Simulation summary

1. Ba2SrTi3O9 (Cmm2), electrons: r2SCAN with spin–orbit coupling thermopower at 600 K for a doping level of 1e+18 cm⁻³ -623 μV/K, thermopower at 600 K for a doping level of 1e+19 cm⁻³ -426 μV/K, thermopower at 600 K for a doping level of 1e+20 cm⁻³ -234 μV/K, thermopower at 600 K for a doping level of 1e+21 cm⁻³ -76 μV/K
2. K<sub>2</sub>NiSe<sub>2</sub> (Immm): TASK calculated band gap 0.9 eV
3. La<sub>2</sub>RhGa<sub>3</sub> (Fmmm): r2SCAN meta-GGA mean net atomic charge of La from Bader analysis 1.49 e, mean net atomic charge of Rh from Bader analysis -1.21 e, mean net atomic charge of Ga from Bader analysis -0.59 e
4. nickel nitrate (Ni(NO<sub>3</sub>)<sub>2</sub>) (R-3): r2SCAN+U magnetization 0.24 T
5. Li<sub>2</sub>Pd(0001) slab (R-3m): r2SCAN+rVV10 surface energy 0.7 J m⁻²
6. La<sub>2</sub>Ni<sub>2</sub>GeAs (P-6m2): r2SCAN meta-GGA second-order elastic constant C<sub>11</sub> 157 GPa, second-order elastic constant C<sub>12</sub> 91.7 GPa, second-order elastic constant C<sub>13</sub> 62.9 GPa, second-order elastic constant C<sub>33</sub> 140 GPa, second-order elastic constant C<sub>44</sub> 44.0 GPa
7. bismuth germanate (Bi<sub>4</sub>Ge<sub>3</sub>O<sub>12</sub>) (I-43d), Bi self-interstitial, optimal growth conditions for forming the defect: r2SCAN with HSE06 band edges defect formation enthalpy with the Fermi energy at midgap 3.02 eV
8. La<sub>3</sub>Rh<sub>4</sub>Zn<sub>4</sub> (Immm): r2SCAN meta-GGA imaginary part of the interband dielectric function at 0.5 eV 63, imaginary part of the interband dielectric function at 0.75 eV 45, imaginary part of the interband dielectric function at 1 eV 40, imaginary part of the interband dielectric function at 1.25 eV 35, imaginary part of the interband dielectric function at 1.5 eV 32, imaginary part of the interband dielectric function at 2 eV 26
9. CaLaAgTe<sub>3</sub> (P2<sub>1</sub>/m), Ca-on-La antisite: HSE06 hybrid DFT (1−/0) CTL above the VBM 0.03 eV, (1−/0) CTL below the CBM 1.22 eV
10. ErFe6Ge6 (P6/mmm): r2SCAN meta-GGA enthalpy of formation -0.2 eV/atom
11. ilmenite-type calcium stannate: r2SCAN meta-GGA (remark: the crystal is unstable) O<sub>2</sub> release energy 5.74 eV per molecule
12. CdInBr3 (Pnma): r2SCAN+rVV10 B/G 2.07, longitudinal sound velocity 2.60 km s⁻¹, speed of sound (transverse waves) 1.41 km s⁻¹, mean sound velocity v<sub>m</sub> 1.57 km s⁻¹, Debye temperature 151 K, κ<sub>L</sub>,min 0.32 W/m·K